DFT results

GGA-PBE run on CaCdPF in P4/nmm finished: unit-cell volume (8 atoms) = 151.0 Å³